Task: estimate the r2SCAN result for the magnesium zinc telluride MgZn$_3$Te$_4$ [P3m1].
Answer: volume of the unit cell (8 atoms) 238.7 Å³

Task: estimate the r2SCAN result for Ti$_4$Mo$_2$CoAl intermetallic [R$\bar{3}$m].
Answer: conventional cell volume (hexagonal axes, 24 atoms) 360.7 Å³

Task: estimate the HSE06 result for SrHfPb2O6 [F-43m].
Answer: cell volume V 578.4 Å³, number of formula units Z 4 and volume per atom 14.46 Å³

Q: What does r2SCAN give for Pd$_3$Mn$_3$Si$_2$As [P$\bar{6}$2m]?
A: The volume of the conventional unit cell is 134.1 Å³ and the number of atoms in the cell is 9.

Task: estimate the r2SCAN+rVV10 result for ZrTa$_2$ intermetallic [I4/mmm].
Answer: cell volume V (Z = 2) 117.3 Å³ and volume per atom 19.55 Å³

Q: What does PBEsol give for cubic perovskite NbSrO$_3$ [Pm$\bar{3}$m]?
A: The unit cell volume is 64.88 Å³ and the number of formula units Z is 1.

Q: What does AM05 give for platinum silicide [F$\bar{4}$3m]?
A: The unit cell volume (8 atoms) is 154.9 Å³ and the volume per atom is 19.36 Å³.

Q: What does r2SCAN+rVV10 give for TaCoCuAl intermetallic [F$\bar{4}$3m]?
A: The volume of the unit cell is 209.9 Å³ and the number of atoms in the cell is 16.

Q: What does CHGNet 0.3.0 (machine-learned potential) give for the lithium thallium chloride LiTlCl$_2$ [Cmcm]?
A: The unit cell volume is 431.0 Å³ and the number of formula units Z is 4.

Q: What does r2SCAN+rVV10 give for the rubidium scandium hafnium selenide RbScHf$_2$Se$_6$ [P$\bar{3}$1m]?
A: The unit-cell volume is 314.7 Å³ and the number of atoms in the cell is 10.

Q: What does optB88-vdW give for SbPS [P1]?
A: The volume of the conventional unit cell (Z = 2) is 165.6 Å³.

Q: What does PBEsol give for delafossite NbCuN$_2$?
A: The conventional cell volume (hexagonal axes) is 146.0 Å³, the number of formula units Z is 3 and the volume per atom is 12.17 Å³.

Q: What does r2SCAN give for the yttrium iron antimonide Y$_6$Fe$_{13}$Sb [I4/mcm]?
A: The unit cell volume (Z = 4) is 1461 Å³ and the volume per atom is 18.26 Å³.

Q: What does PET-OMAD-S+D3(BJ) (machine-learned potential) give for tellurium disulfide [P$\bar{3}$m1] (remark: doubtful: it relaxed to a cell whose proportions differ from the given one's by over 8%)?
A: The unit cell volume is 65.80 Å³ and the number of formula units Z is 1.

Task: estimate the r2SCAN+D3(BJ)-ATM result for ScZn2BiO6 [R3].
Answer: conventional cell volume (hexagonal axes, 30 atoms) 347.5 Å³

Task: estimate the r2SCAN result for La$_2$Pd$_6$Cu intermetallic [Fm$\bar{3}$m].
Answer: conventional cell volume 672.8 Å³, number of formula units Z 4 and volume per atom 18.69 Å³

Task: estimate the MACE-MPA-0 (machine-learned potential) result for the barium indium aluminum telluride BaInAlTe$_4$ [P4/nbm].
Answer: cell volume (14 atoms) 551.5 Å³ and volume per atom 39.39 Å³

Task: estimate the r2SCAN+rVV10 result for La$_3$AsSe$_3$ [R3c].
Answer: volume of the conventional unit cell (hexagonal axes) 1121 Å³ and number of formula units Z 6

Q: What does LDA give for YScAl2O6 [P-3m1]?
A: The unit-cell volume (10 atoms) is 107.4 Å³.

Task: estimate the r2SCAN result for Sr$_3$BaSiGe$_3$ [Pmm2].
Answer: volume of the conventional unit cell 237.0 Å³ and number of atoms in the cell 8

Q: What does r2SCAN+U give for Fe$_3$Ge$_2$O$_8$ [Cmce]?
A: The conventional cell volume is 567.3 Å³ and the number of atoms in the cell is 52.

Q: What does LDA give for arsenic monoxide [P$\bar{1}$]?
A: The unit-cell volume (Z = 2) is 54.83 Å³.

Task: estimate the r2SCAN+U result for Mn$_2$AsO$_6$ [P1].
Answer: unit cell volume (Z = 1) 95.04 Å³

Q: What does r2SCAN give for the tin selenide Sn$_5$Se$_7$ [C2/m]?
A: The cell volume V is 663.1 Å³ and the number of atoms in the cell is 24.